Calculated properties

DFT-PBE gives fcc Co a conventional cell volume (4 atoms) of 43.56 Å³.